When intermetallic Ni8Rh3 (C2/m, no. 12) is calculated with r2SCAN, the formation energy is 0.02 eV/atom. When CsMgPO4 (cesium magnesium phosphate) (Pnma, no. 62) is calculated with r2SCAN, the gap slope with pressure is 159 meV/GPa, the calculated gap slope with log volume is -5.53 eV, the calculated least direct gap slope with log volume is -5.53 eV and the hydrostatic bulk modulus is 34.8 GPa. When LiSrRhF6 (lithium strontium rhodium fluoride) (P312, no. 149) is calculated with r2SCAN, the electron effective mass is 10.00 m_e. When n-type carriers in ZnTi(SO4)3 (R3c, no. 161) is calculated with r²SCAN+SOC (remark: The electrons are so heavy that they may hop rather than move in bands, which the calculation assumes), the Seebeck coefficient at 900 K (doping 1e+18 per cm³) is -809 μV/K, the Seebeck coefficient at 900 K (doping 1e+19 per cm³) is -611 μV/K, the Seebeck coefficient at 900 K (doping 1e+20 per cm³) is -412 μV/K and the Seebeck coefficient at 900 K (doping 1e+21 per cm³) is -212 μV/K. We ran BLYP on Sc6Sn2O (scandium tin oxide) (P-3m1, no. 164) and found that its density of states within about 0.2 eV of the Fermi level is 1.353 states/eV per atom. When a 2D slab of Hf5S5Se3Te2 (Cm, no. 8) (2L) is calculated with HSE06+D3, the cleavage energy is 0.25 J/m2. We ran PET-OMAD-S (machine-learned potential) on Cu2HfP2 (P-3m1) (-1.5% biaxial strain in the (0001) plane, other dimensions held) (remark: without LO-TO splitting) and found that its highest zone-center phonon is 387 cm-1. We ran r2SCAN on CuZnP (copper zinc phosphide) (P3m1, no. 156) and found that its reflectance (450 nm) is 45 %, its reflectance (550 nm) is 43 %, its reflectance (633 nm) is 43 % and its reflectance (650 nm) is 42 %. We ran r²SCAN+U on NaFeMo2O8 (sodium iron double molybdate) (C2/c, no. 15) and found that its field gradient Vzz (Mo) is 4.93 ×10²¹ V/m², its field gradient's asymmetry (Mo) is 0.33, its quadrupole coupling size (Mo) is 2.62 MHz and its highest NQR line (Mo) is 0.771 MHz. When SrZnSi (strontium zinc silicide) (P-6m2, no. 187) is calculated with r2SCAN, the field gradient Vzz (Sr) is -2.43 ×10²¹ V/m², the field gradient's asymmetry (Sr) is 0.00, the quadrupole coupling size (Sr) is 17.9 MHz, the highest NQR line (Sr) is 2.99 MHz, the field gradient Vzz (Zn) is 9.84 ×10²¹ V/m² and the field gradient's asymmetry (Zn) is 0.00. We ran r2SCAN on intermetallic Zr5Ta (P-62m, no. 189) and found that its density of states within about 0.2 eV of the Fermi level is 1.232 states/eV per atom. When Sr2As (R-3m) is calculated with optB86b-vdW, the density is 3.22 g/cm³, the energy above competing phases is 125 meV/atom and the states at Fermi level is 0.68 per eV per atom. When a sheet of PtSe2Br2 (C2/m) (2 layers) is calculated with r²SCAN+rVV10, the cleavage energy is 0.32 J/m2. We ran r2SCAN on half-Heusler ZrRhBi(111) (Zr termination above Rh, from the bulk band edges) and found that its surface electron affinity is 2.46 eV. We ran r2SCAN on the (11-20) surface plane of Cu2InGaO4 (copper indium gallium oxide) (P-3m1, no. 164) and found that its adsorption energy of whole NH3 in r2SCAN is -1.25 eV. When ThNBr (thorium nitride bromide) (P4/nmm, no. 129) is calculated with r²SCAN+rVV10 shifted to the HSE06 gap, the refractive index at long wavelengths is 2.36, the electronic permittivity is 5.59, the refractive index at 589 nm is 2.44, the birefringence at long wavelengths is 0.068, the birefringence at 589 nm is 0.071 and the Abbe number is 24. When LiCuZnHfS4 (P222, no. 16) (-2% axial strain in the [010] direction) is calculated with r²SCAN0, the calculated band gap is 3.41 eV. When intermetallic Pt13Ag3 (Amm2, no. 38) is calculated with r2SCAN, the plasma frequency is 4.43 eV, the rms Fermi velocity is 3.01 ×10⁵ m/s, the resistivity times mean free path is 9.00 ×10⁻¹⁶ Ω m², the lowest plasma frequency is 4.28 eV, the highest plasma frequency is 4.52 eV and the resistivity times mean free path along best axis is 8.48 ×10⁻¹⁶ Ω m². When Na2ZnS2 (sodium zinc sulfide) (Ibam, no. 72) is calculated with HSE06, the calculated least direct gap is 3.57 eV and the calculated band gap with spin-orbit coupling is 3.56 eV. When Fm-3m Au (111) deposited on F-43m AlSb (110), fit 3 is calculated with r²SCAN+rVV10 (remark: this method failed a lab check: work of separation), the work of separation is 1.41 J/m². We ran r2SCAN on intermetallic NbMo (Imma, no. 74) and found that its volume is 16.7 Å³/atom. When a molybdenum-site vacancy (VMo) in MoTe2 (molybdenum ditelluride) (P-6m2, no. 187) (2h site at (1/3, 2/3, 0.32)) is calculated with r²SCAN+rVV10 with HSE06 band edges (remark: further charges may be stable), the transition level above valence band (+2/0) is 0.41 eV, the transition level below conduction band (+2/0) is 0.87 eV, the transition level above valence band (0/-1) is 0.74 eV, the transition level below conduction band (0/-1) is 0.53 eV, the transition level above valence band (-1/-2) is 0.97 eV and the transition level below conduction band (-1/-2) is 0.31 eV. When a thin film exposing the (110) face of intermetallic Ba5Mg4Ga (film thickness ~9 Å, {110}-oriented with respect to the parent cubic axes) is calculated with HSE06, the work function is 2.54 eV. We ran PBEsol on CuGePS (R3m, no. 160) (remark: without LO-TO splitting) and found that its highest zone-center phonon is 399 cm-1.